Calculated properties

Task: estimate the r2SCAN meta-GGA result for Mn3TlS5 (P-1).
Answer: conventional cell volume (18 atoms) 359.8 Å³

Task: estimate the HSE06 hybrid DFT result for LiGaTi2N4 (I-4).
Answer: unit cell volume (16 atoms) 186.9 Å³

Q: What does r2SCAN meta-GGA give for Ti2KCs5O7 (P21)?
A: The conventional cell volume (Z = 2) is 698.7 Å³.

Q: What does PBE0 give for Sr2Co2O5 (Ima2)?
A: The unit cell volume is 479.5 Å³, the number of formula units Z is 4 and the volume per atom is 13.32 Å³.

Task: estimate the PBE0 result for LiI (Fm-3m).
Answer: cell volume V (Z = 4) 215.9 Å³

Task: estimate the HSE06 hybrid DFT result for L12 SnNi3 (Pm-3m).
Answer: unit-cell volume (Z = 1) 50.00 Å³

Q: What does r²SCAN+D4 give for ZnSb2O6 (P42/mnm)?
A: The cell volume V is 202.1 Å³ and the number of atoms in the cell is 18.

Q: What does GGA-PBEsol give for Ag3Ni (Pm-3m)?
A: The unit cell volume is 60.13 Å³ and the number of atoms in the cell is 4.

Q: What does r²SCAN+rVV10 give for Y2PrSr2As4Br (R-3m)?
A: The unit cell volume (hexagonal axes) is 839.1 Å³ and the number of atoms in the cell is 30.

Q: What does PET-OMAD-S (machine-learned potential) give for Al3Zr2 (P4/m)?
A: The conventional cell volume (Z = 2) is 182.3 Å³ and the volume per atom is 18.23 Å³.

Q: What does SOGGA give for Hf2Ti2Si3 (C2/m)?
A: The unit cell volume (Z = 2) is 226.6 Å³.

Q: What does BLYP give for ordered Cd0.125Zn0.875Se (P3m1)?
A: The volume of the unit cell is 418.2 Å³ and the number of atoms in the cell is 16.

Q: What does SevenNet-0 (machine-learned potential) give for MnFeCo2Pd4 (Pmm2)?
A: The unit-cell volume is 111.9 Å³ and the number of formula units Z is 1.

Q: What does r²SCANh give for BeMg12S13 (R3)?
A: The unit cell volume (hexagonal axes) is 1705 Å³, the number of atoms in the cell is 78 and the volume per atom is 21.86 Å³.

Task: estimate the DFT-LDA result for BaLiSb (P63/mmc).
Answer: cell volume V (Z = 2) 178.6 Å³

Task: estimate the r2SCAN meta-GGA result for AuLi3 (Fm-3m).
Answer: volume of the conventional unit cell 244.9 Å³ and number of atoms in the cell 16

Task: estimate the GGA-PBE result for Ta3Cr2VC6 (P3).
Answer: cell volume 129.8 Å³ and number of formula units Z 1

Q: What does DFT-LDA give for rhombohedral BiI3?
A: The unit-cell volume (hexagonal axes) is 970.1 Å³ and the number of atoms in the cell is 24.

Q: What does DFT-LDA give for ordered Cs0.5K0.5BeBr3 (Cm) (remark: doubtful: it relaxed to a cell whose proportions differ from the given one's by over 8%)?
A: The volume of the unit cell (20 atoms) is 554.8 Å³.

Task: estimate the BEEF-vdW result for spinel V2MnO4.
Answer: volume of the conventional unit cell (Z = 8) 623.8 Å³

Task: estimate the r²SCAN+U result for VCr2GaO6 (R3).
Answer: cell volume V (hexagonal axes) 295.2 Å³ and number of atoms in the cell 30

Q: What does r2SCAN meta-GGA give for HfTi4C4P (I4/mmm)?
A: The unit cell volume is 239.5 Å³ and the number of atoms in the cell is 20.

Q: What does HSE06 hybrid DFT give for ordered In0.5Ga0.5S (P21/m)?
A: The unit-cell volume is 231.3 Å³ and the number of atoms in the cell is 8.

Task: estimate the r2SCAN meta-GGA result for SrAl3B4O12 (R32).
Answer: unit cell volume (hexagonal axes, Z = 3) 561.6 Å³

Q: What does r2SCAN meta-GGA give for Nb5B6 (Cmmm)?
A: The cell volume V is 237.8 Å³ and the number of formula units Z is 2.

Task: estimate the r²SCAN+rVV10 result for Ga2Pb2S5 (Pbca).
Answer: volume of the unit cell 1652 Å³, number of atoms in the cell 72 and volume per atom 22.94 Å³

Q: What does r²SCAN+rVV10 give for BaLiBr3 (Cmcm)?
A: The unit cell volume (Z = 4) is 567.8 Å³.

Q: What does r²SCAN+rVV10 give for Na4CsBr5 (I4mm)?
A: The unit-cell volume is 620.8 Å³ and the number of formula units Z is 2.

Task: estimate the GGA-PBEsol result for TiW6Ta (P4/mmm).
Answer: conventional cell volume (8 atoms) 126.3 Å³ and volume per atom 15.78 Å³

Task: estimate the DFT-LDA result for Pb3GeS4 (Amm2).
Answer: conventional cell volume 362.8 Å³ and number of atoms in the cell 16

Task: estimate the MACE-MPA-0 (machine-learned potential) result for Hg2SnPb3Te6 (Cmmm).
Answer: unit cell volume (24 atoms) 796.1 Å³

Task: estimate the r2SCAN meta-GGA result for RuCu5O4 (P21/m).
Answer: unit cell volume 948.0 Å³ and number of atoms in the cell 80